First-principles data

- IrBe<sub>2</sub> (I4/mmm, no. 139): r2SCAN unit cell volume (Z = 2) 60.30 Å³
- RuNi (R-3m): PET-MAD-S 1.6 (machine-learned potential) unit cell volume (hexagonal axes, 6 atoms) 72.68 Å³
- PbMg<sub>2</sub>O<sub>4</sub> (Fd-3m, no. 227): r2SCAN unit cell volume (56 atoms) 667.0 Å³
- Ba<sub>3</sub>CoO<sub>6</sub> (C2/m, no. 12): r2SCAN unit cell volume 316.0 Å³, number of atoms in the cell 20
- ZnSnO3 (Amm2): rigid-ion Morse (force field) unit cell volume 165.8 Å³, number of atoms in the cell 10
- GaAl2Sb3 (C222): vdW-DF3-opt2 unit cell volume (Z = 4) 705.9 Å³, volume per atom 29.41 Å³
- Ag<sub>14</sub>AuIn (Amm2, no. 38): r2SCAN unit cell volume 561.9 Å³, number of formula units Z 2
- Hg3In2Te5Br2 (Imm2): r²SCAN+rVV10 unit cell volume (Z = 2) 856.6 Å³